Computed values

orthorhombic La<sub>2</sub>CuGe<sub>3</sub> in Fmmm, orthorhombic by r2SCAN => plasma frequency 2.56 eV, rms Fermi velocity 4.24 ×10⁵ m/s, resistivity times mean free path 34.2 ×10⁻¹⁶ Ω m², lowest plasma frequency 2.36 eV, highest plasma frequency 2.77 eV, resistivity times mean free path along best axis 30.7 ×10⁻¹⁶ Ω m²
orthorhombic MnSnS<sub>3</sub> in Pnma, orthorhombic by r2SCAN+rVV10 => plasma frequency 1.25 eV, rms Fermi velocity 2.44 ×10⁵ m/s, resistivity times mean free path 83.7 ×10⁻¹⁶ Ω m², lowest plasma frequency 1.14 eV, highest plasma frequency 1.31 eV, resistivity times mean free path along best axis 72.7 ×10⁻¹⁶ Ω m²
hexagonal Nb<sub>2</sub>Fe<sub>3</sub>Ge in P6<sub>3</sub>/mmc, hexagonal by r2SCAN => plasma frequency 1.86 eV, rms Fermi velocity 1.58 ×10⁵ m/s, resistivity times mean free path 24.8 ×10⁻¹⁶ Ω m², lowest plasma frequency 1.82 eV, highest plasma frequency 1.87 eV, resistivity times mean free path along best axis 23.6 ×10⁻¹⁶ Ω m²
MgGa4Al in P-6m2 by r2SCAN => plasma frequency 6.48 eV, rms Fermi velocity 9.75 ×10⁵ m/s, resistivity times mean free path 12.1 ×10⁻¹⁶ Ω m², lowest plasma frequency 5.60 eV, highest plasma frequency 6.88 eV, resistivity times mean free path along best axis 10.9 ×10⁻¹⁶ Ω m²
tetragonal Ru<sub>2</sub>AlSi in P4/mmm, tetragonal by r2SCAN => plasma frequency 6.57 eV, rms Fermi velocity 7.11 ×10⁵ m/s, resistivity times mean free path 9.47 ×10⁻¹⁶ Ω m², lowest plasma frequency 6.53 eV, highest plasma frequency 6.59 eV, resistivity times mean free path along best axis 9.27 ×10⁻¹⁶ Ω m²
ErPtGa in Pnma by r2SCAN => plasma frequency 4.23 eV, rms Fermi velocity 5.27 ×10⁵ m/s, resistivity times mean free path 15.3 ×10⁻¹⁶ Ω m², lowest plasma frequency 3.44 eV, highest plasma frequency 4.67 eV, resistivity times mean free path along best axis 12.2 ×10⁻¹⁶ Ω m²
Ni3RuB2 in C2/m by r2SCAN => plasma frequency 2.83 eV, rms Fermi velocity 2.07 ×10⁵ m/s, resistivity times mean free path 13.7 ×10⁻¹⁶ Ω m², lowest plasma frequency 2.20 eV, highest plasma frequency 3.36 eV, resistivity times mean free path along best axis 10.2 ×10⁻¹⁶ Ω m²
rhombohedral Mg<sub>16</sub>HfAl<sub>12</sub> in R3m, rhombohedral by r2SCAN => plasma frequency 3.39 eV, rms Fermi velocity 4.86 ×10⁵ m/s, resistivity times mean free path 23.4 ×10⁻¹⁶ Ω m², lowest plasma frequency 3.32 eV, highest plasma frequency 3.43 eV, resistivity times mean free path along best axis 22.7 ×10⁻¹⁶ Ω m²
rhombohedral Zr<sub>3</sub>TaS<sub>8</sub> in R-3m, rhombohedral by r2SCAN+rVV10 => plasma frequency 2.46 eV, rms Fermi velocity 3.95 ×10⁵ m/s, resistivity times mean free path 33.7 ×10⁻¹⁶ Ω m², lowest plasma frequency 1.53 eV, highest plasma frequency 2.81 eV, resistivity times mean free path along best axis 26.7 ×10⁻¹⁶ Ω m²
orthorhombic Ti<sub>2</sub>ZnAl<sub>3</sub> in Cmmm, orthorhombic by r2SCAN => plasma frequency 4.01 eV, rms Fermi velocity 4.52 ×10⁵ m/s, resistivity times mean free path 14.5 ×10⁻¹⁶ Ω m², lowest plasma frequency 3.56 eV, highest plasma frequency 4.66 eV, resistivity times mean free path along best axis 11.0 ×10⁻¹⁶ Ω m²
monoclinic Hf<sub>2</sub>TiNi<sub>3</sub>PdAs<sub>4</sub> in Pm, monoclinic by r2SCAN => plasma frequency 0.85 eV, rms Fermi velocity 2.19 ×10⁵ m/s, resistivity times mean free path 160 ×10⁻¹⁶ Ω m², lowest plasma frequency 0.56 eV, highest plasma frequency 1.12 eV, resistivity times mean free path along best axis 94.6 ×10⁻¹⁶ Ω m²
trigonal Pd<sub>2</sub>Pt<sub>3</sub>Ag in P-3m1, trigonal by r2SCAN => plasma frequency 6.18 eV, rms Fermi velocity 4.19 ×10⁵ m/s, resistivity times mean free path 6.70 ×10⁻¹⁶ Ω m², lowest plasma frequency 3.98 eV, highest plasma frequency 7.03 eV, resistivity times mean free path along best axis 5.33 ×10⁻¹⁶ Ω m²
YRh3Ge2 in Imma by r2SCAN => plasma frequency 2.40 eV, rms Fermi velocity 5.09 ×10⁵ m/s, resistivity times mean free path 47.4 ×10⁻¹⁶ Ω m², lowest plasma frequency 1.50 eV, highest plasma frequency 3.45 eV, resistivity times mean free path along best axis 27.1 ×10⁻¹⁶ Ω m²
Zr6NbAl5 in P2/m by r2SCAN => plasma frequency 2.36 eV, rms Fermi velocity 2.44 ×10⁵ m/s, resistivity times mean free path 23.1 ×10⁻¹⁶ Ω m², lowest plasma frequency 2.20 eV, highest plasma frequency 2.45 eV, resistivity times mean free path along best axis 21.0 ×10⁻¹⁶ Ω m²
tetragonal MoPd<sub>6</sub>Cu in P4/mmm, tetragonal by r2SCAN => plasma frequency 3.14 eV, rms Fermi velocity 2.97 ×10⁵ m/s, resistivity times mean free path 17.5 ×10⁻¹⁶ Ω m², lowest plasma frequency 2.10 eV, highest plasma frequency 3.55 eV, resistivity times mean free path along best axis 14.5 ×10⁻¹⁶ Ω m²
tetragonal TiMo<sub>2</sub>Ga<sub>2</sub> in P4/mbm, tetragonal by r2SCAN => plasma frequency 2.00 eV, rms Fermi velocity 2.45 ×10⁵ m/s, resistivity times mean free path 33.4 ×10⁻¹⁶ Ω m², lowest plasma frequency 1.89 eV, highest plasma frequency 2.19 eV, resistivity times mean free path along best axis 24.3 ×10⁻¹⁶ Ω m²
tetragonal PuSe<sub>2</sub> in P4/nmm, tetragonal by r2SCAN => plasma frequency 4.33 eV, rms Fermi velocity 4.82 ×10⁵ m/s, resistivity times mean free path 21.8 ×10⁻¹⁶ Ω m², lowest plasma frequency 0.44 eV, highest plasma frequency 5.29 eV, resistivity times mean free path along best axis 14.8 ×10⁻¹⁶ Ω m²
monoclinic YbCuGa<sub>3</sub> in C2/m, monoclinic by r2SCAN => plasma frequency 5.03 eV, rms Fermi velocity 6.09 ×10⁵ m/s, resistivity times mean free path 12.2 ×10⁻¹⁶ Ω m², lowest plasma frequency 4.85 eV, highest plasma frequency 5.23 eV, resistivity times mean free path along best axis 11.0 ×10⁻¹⁶ Ω m²
rhombohedral SrMg<sub>2</sub>Zn<sub>2</sub>In<sub>2</sub> in R-3m, rhombohedral by r2SCAN => plasma frequency 4.23 eV, rms Fermi velocity 7.90 ×10⁵ m/s, resistivity times mean free path 22.7 ×10⁻¹⁶ Ω m², lowest plasma frequency 2.98 eV, highest plasma frequency 4.73 eV, resistivity times mean free path along best axis 19.1 ×10⁻¹⁶ Ω m²
ZrPtSn in P63mc by r2SCAN => plasma frequency 1.34 eV, rms Fermi velocity 2.96 ×10⁵ m/s, resistivity times mean free path 121 ×10⁻¹⁶ Ω m², lowest plasma frequency 0.93 eV, highest plasma frequency 1.51 eV, resistivity times mean free path along best axis 116 ×10⁻¹⁶ Ω m²
tetragonal ordered Zr<sub>0.5</sub>Ti<sub>0.5</sub>CoIrZn in P-4m2, tetragonal by r2SCAN => plasma frequency 2.79 eV, rms Fermi velocity 3.88 ×10⁵ m/s, resistivity times mean free path 25.9 ×10⁻¹⁶ Ω m², lowest plasma frequency 2.20 eV, highest plasma frequency 3.69 eV, resistivity times mean free path along best axis 16.1 ×10⁻¹⁶ Ω m²
SrPd2Ge2 in I4/mmm by r2SCAN => plasma frequency 5.31 eV, rms Fermi velocity 6.35 ×10⁵ m/s, resistivity times mean free path 11.5 ×10⁻¹⁶ Ω m², lowest plasma frequency 5.25 eV, highest plasma frequency 5.45 eV, resistivity times mean free path along best axis 11.0 ×10⁻¹⁶ Ω m²
trigonal ScTa<sub>2</sub>O<sub>6</sub> in P321, trigonal by r2SCAN => plasma frequency 1.17 eV, rms Fermi velocity 1.37 ×10⁵ m/s, resistivity times mean free path 57.3 ×10⁻¹⁶ Ω m², lowest plasma frequency 0.95 eV, highest plasma frequency 1.51 eV, resistivity times mean free path along best axis 31.1 ×10⁻¹⁶ Ω m²
GdY2Rh2PdTl3 in Amm2 by r2SCAN => plasma frequency 3.42 eV, rms Fermi velocity 4.12 ×10⁵ m/s, resistivity times mean free path 19.3 ×10⁻¹⁶ Ω m², lowest plasma frequency 2.82 eV, highest plasma frequency 4.27 eV, resistivity times mean free path along best axis 13.7 ×10⁻¹⁶ Ω m²